| crystal | space group | case | lab value | theory | result |
|---|---|---|---|---|---|
| filled skutterudite LaOs$_4$P$_{12}$ | - | element: La | - | PBEsol, harmonic | lowest non-acoustic phonon frequency at Γ using the PBEsol functional (negative values denote imaginary modes) 90 cm^-1; highest Γ-point phonon frequency without LO-TO splitting (PBEsol) 441 cm^-1; lowest cell-doubling zone-boundary phonon frequency from PBEsol (imaginary frequencies given as negative) 78 cm^-1; PBEsol frequency of the most unstable phonon mode (negative, or 0 if no mode is unstable) 0 cm^-1; highest phonon frequency calculated with PBEsol 500 cm^-1; mean vibrational frequency calculated with the PBEsol functional 281 cm^-1 |
| PtAu2 | I4/mmm | element: Au | - | PBEsol, harmonic | lowest non-acoustic phonon frequency at Γ using the PBEsol functional (negative values denote imaginary modes) 81 cm^-1; highest Γ-point phonon frequency without LO-TO splitting (PBEsol) 154 cm^-1; lowest cell-doubling zone-boundary phonon frequency from PBEsol (imaginary frequencies given as negative) 41 cm^-1; PBEsol frequency of the most unstable phonon mode (negative, or 0 if no mode is unstable) 0 cm^-1; highest phonon frequency calculated with PBEsol 171 cm^-1; mean vibrational frequency calculated with the PBEsol functional 104 cm^-1 |
| hexagonal Be1 Si1 Ti1 | P6$_3$/mmc, No. 194 | - | - | PBEsol, harmonic | lowest non-acoustic phonon frequency at Γ using the PBEsol functional (negative values denote imaginary modes) 250 cm^-1; highest Γ-point phonon frequency without LO-TO splitting (PBEsol) 704 cm^-1; lowest cell-doubling zone-boundary phonon frequency from PBEsol (imaginary frequencies given as negative) 90 cm^-1; PBEsol frequency of the most unstable phonon mode (negative, or 0 if no mode is unstable) 0 cm^-1; highest phonon frequency calculated with PBEsol 737 cm^-1; mean vibrational frequency calculated with the PBEsol functional 372 cm^-1 |
| AgBiSeCl2 | Cmcm | - | - | PBEsol, harmonic | lowest non-acoustic phonon frequency at Γ using the PBEsol functional (negative values denote imaginary modes) -15 cm^-1; highest Γ-point phonon frequency without LO-TO splitting (PBEsol) 254 cm^-1; lowest cell-doubling zone-boundary phonon frequency from PBEsol (imaginary frequencies given as negative) -18 cm^-1; PBEsol frequency of the most unstable phonon mode (negative, or 0 if no mode is unstable) -18 cm^-1; highest phonon frequency calculated with PBEsol 254 cm^-1 |
| rhombohedral Li2 O6 Pb1 Te1 | R3, No. 146 | element: Te | - | PBEsol, harmonic | lowest non-acoustic phonon frequency at Γ using the PBEsol functional (negative values denote imaginary modes) 143 cm^-1; highest Γ-point phonon frequency without LO-TO splitting (PBEsol) 690 cm^-1; lowest cell-doubling zone-boundary phonon frequency from PBEsol (imaginary frequencies given as negative) 75 cm^-1; PBEsol frequency of the most unstable phonon mode (negative, or 0 if no mode is unstable) 0 cm^-1; highest phonon frequency calculated with PBEsol 716 cm^-1; mean vibrational frequency calculated with the PBEsol functional 357 cm^-1 |
| trigonal Be2 Ge2 Hf1 | P$\bar{3}$m1, No. 164 | element: Ge | - | PBEsol, harmonic | lowest non-acoustic phonon frequency at Γ using the PBEsol functional (negative values denote imaginary modes) 106 cm^-1; highest Γ-point phonon frequency without LO-TO splitting (PBEsol) 555 cm^-1; lowest cell-doubling zone-boundary phonon frequency from PBEsol (imaginary frequencies given as negative) -35 cm^-1; PBEsol frequency of the most unstable phonon mode (negative, or 0 if no mode is unstable) -35 cm^-1; highest phonon frequency calculated with PBEsol 574 cm^-1 |
| trigonal As1 Cs8 F21 Hf4 | P3m1, No. 156 | - | - | PBEsol, harmonic | lowest non-acoustic phonon frequency at Γ using the PBEsol functional (negative values denote imaginary modes) 13 cm^-1; highest Γ-point phonon frequency without LO-TO splitting (PBEsol) 571 cm^-1; lowest cell-doubling zone-boundary phonon frequency from PBEsol (imaginary frequencies given as negative) 15 cm^-1; PBEsol frequency of the most unstable phonon mode (negative, or 0 if no mode is unstable) 0 cm^-1; highest phonon frequency calculated with PBEsol 571 cm^-1; mean vibrational frequency calculated with the PBEsol functional 187 cm^-1 |
| tetragonal P1 Pa1 S1 | I4/mmm, No. 139 | - | - | PBEsol, harmonic | lowest non-acoustic phonon frequency at Γ using the PBEsol functional (negative values denote imaginary modes) 83 cm^-1; highest Γ-point phonon frequency without LO-TO splitting (PBEsol) 375 cm^-1; lowest cell-doubling zone-boundary phonon frequency from PBEsol (imaginary frequencies given as negative) -73 cm^-1; PBEsol frequency of the most unstable phonon mode (negative, or 0 if no mode is unstable) -73 cm^-1; highest phonon frequency calculated with PBEsol 375 cm^-1 |
| rhombohedral BiFeO3 | R3c | - | highest zone-centre phonon = 598.84 cm⁻¹ (R3c, E mode, highest Raman-active mode) | PBEsol, harmonic | lowest non-acoustic phonon frequency at Γ using the PBEsol functional (negative values denote imaginary modes) 89 cm^-1; highest Γ-point phonon frequency without LO-TO splitting (PBEsol) 562 cm^-1; lowest cell-doubling zone-boundary phonon frequency from PBEsol (imaginary frequencies given as negative) 47 cm^-1; PBEsol frequency of the most unstable phonon mode (negative, or 0 if no mode is unstable) 0 cm^-1; highest phonon frequency calculated with PBEsol 562 cm^-1; mean vibrational frequency calculated with the PBEsol functional 278 cm^-1 |
| orthorhombic Si4 Ti1 V1 | F222, No. 22 | - | - | PBEsol, harmonic | lowest non-acoustic phonon frequency at Γ using the PBEsol functional (negative values denote imaginary modes) 188 cm^-1; highest Γ-point phonon frequency without LO-TO splitting (PBEsol) 470 cm^-1; lowest cell-doubling zone-boundary phonon frequency from PBEsol (imaginary frequencies given as negative) 123 cm^-1; PBEsol frequency of the most unstable phonon mode (negative, or 0 if no mode is unstable) 0 cm^-1; highest phonon frequency calculated with PBEsol 470 cm^-1; mean vibrational frequency calculated with the PBEsol functional 296 cm^-1 |
| gamma-LiFeO2 | I41/amd | - | - | PBEsol, harmonic | lowest non-acoustic phonon frequency at Γ using the PBEsol functional (negative values denote imaginary modes) 72 cm^-1; highest Γ-point phonon frequency without LO-TO splitting (PBEsol) 515 cm^-1; lowest cell-doubling zone-boundary phonon frequency from PBEsol (imaginary frequencies given as negative) 80 cm^-1; PBEsol frequency of the most unstable phonon mode (negative, or 0 if no mode is unstable) 0 cm^-1; highest phonon frequency calculated with PBEsol 558 cm^-1; mean vibrational frequency calculated with the PBEsol functional 329 cm^-1 |
| Li2CdF4 | C2/m | - | - | PBEsol, harmonic | lowest non-acoustic phonon frequency at Γ using the PBEsol functional (negative values denote imaginary modes) 67 cm^-1; highest Γ-point phonon frequency without LO-TO splitting (PBEsol) 509 cm^-1; lowest cell-doubling zone-boundary phonon frequency from PBEsol (imaginary frequencies given as negative) 41 cm^-1; PBEsol frequency of the most unstable phonon mode (negative, or 0 if no mode is unstable) 0 cm^-1; highest phonon frequency calculated with PBEsol 598 cm^-1; mean vibrational frequency calculated with the PBEsol functional 270 cm^-1 |